Calculated properties

- Sr$_2$NF (strontium nitride fluoride) (R$\bar{3}$m), for T = 300 K: DFT (r2SCAN) lattice contribution to the thermal conductivity parallel to a 3.1 W/m-K, κ$_L$,b 3.1 W/m-K, phonon thermal conductivity parallel to c 1.2 W/m-K
- InTaO4 (C2/m), (001) surface, 6.6 Å film: DFT (PBEsol) calculated minimum direct energy gap 2.356 eV
- Na2MnHfS4 (P2/m): DFT (r2SCAN) convex hull distance ΔE$_{hull}$ 26 meV/atom, E$_{coh}$ per atom 4.49 eV per atom, density 4.25 g/cm3, ΔH$_f$ (incl. SOC) -1.543 eV per atom
- Li$_6$CaCl$_8$ (Fm$\bar{3}$m): DFT (r2SCAN) convex hull distance ΔE$_{hull}$ 34 meV/atom, E$_{coh}$ per atom 3.63 eV per atom, density 2.13 g/cm3
- CuAuGa$_2$O$_4$ (P$\bar{6}$m2), Mg$_{Cu}$ center, in the growth limit that most favours this defect: r2SCAN with HSE06 band edges (remark: further charges may be stable) defect formation energy at mid-gap 2.81 eV
- Au$_3$AgZn$_4$ (R$\bar{3}$m), applied [0001]–[11$\bar{2}$0] shear of +2.25%: PET-OMat-S (machine-learned potential) wavenumber of the lowest-lying optical phonon at the Brillouin zone centre (negative if imaginary) 30.45 1/cm
- Ba2InSbSe5 (Cmc21), F on Se's site, site 4a at 0 0.28 0.03: r2SCAN+rVV10 with HSE06 band edges (remark: By its imaginary polar vibration the perfect crystal would distort at 0 K, and these numbers are for the undistorted form) ZPL energy for hole capture by the 0 charge state 1.24 eV, Franck–Condon shift for hole capture at charge 0 0.93 eV, average phonon energy for hole capture in charge state 0 14 meV, Huang–Rhys factor (lower bound) for hole capture in the 0 charge state 65.8, classical activation barrier to radiationless hole capture at a centre of charge 0 0.03 eV
- rhombohedral Bi$_2$Te$_3$(0001)/orthorhombic MoO$_3$(100) interface: r2SCAN+rVV10 interfacial work of separation 0.24 J/m^2, shortest interatomic distance across the interface 3.28 Å, interface dipole -1.27 eV
- BaCa5Ag2 (Immm): DFT (r2SCAN) calculated energy band gap 0.00 eV
- (010)-oriented ordered In$_{0.5}$Al$_{0.5}$F$_2$ surface (Pnma): DFT (r2SCAN) surface energy 0.14 J/m^2
- glassy Si$_{0.89}$Zn$_{0.11}$O$_{1.89}$: DFT (r2SCAN) (remark: a learned potential made the glass) total dielectric constant (electronic + ionic) 4.406
- CaPbSSe (R3m): PET-OMAD-S (machine-learned potential) elastic stiffness c44 41.38 GPa, Poisson's ratio from the Hill-averaged bulk and shear moduli 0.269, aggregate compressional wave velocity V$_P$ 3.901 km/s, transverse wave speed c$_T$ in a polycrystalline solid 2.192 km/s, elastic Debye temperature θ$_D$ 246.2 K